Computed values

amorphous silicon zirconium boron oxynitride (Si0.56Zr0.23B0.21O0.947N0.632); r²SCAN+rVV10 (remark: a learned potential made the glass); longitudinal speed of sound: 6.58 km/s; transverse speed of sound: 3.71 km/s
Rb4Hf4Ge3O16 (Pc, no. 7); r²SCANh; energy of formation: -2.75 eV/atom
MgVBr4 (P2/m, no. 10); r²SCAN+U+rVV10 shifted to the HSE06 gap; refractive index at 589 nm (along c): 1.89; refractive index at 589 nm (along a): 1.93; refractive index at 589 nm (along b): 1.94
LiYb(CN2)2 (Pbcn, no. 60); DFT (r2SCAN); mean Bader charge (Li): 0.92 e; mean Bader charge (Yb): 2.09 e; mean Bader charge (C): 1.78 e; mean Bader charge (N): -1.64 e
Cs2K3TlF6 (C2/m, no. 12); DFT (r2SCAN); r2SCAN gap without the coupling: 4.60 eV
ZnNiF4 (Cmmm); r²SCAN+U; mean phonon frequency (Zn): 193 cm-1; mean phonon frequency (Ni): 235 cm-1; mean phonon frequency (F): 304 cm-1
LiSrSeBr (R-3m, no. 166); r²SCAN+rVV10; mean electron mass: 0.59 m_e
La3PdAl3Ge2 (P-62m, no. 189); DFT (r2SCAN); resistivity times mean free path along worst axis: 29.9 ×10⁻¹⁶ Ω m²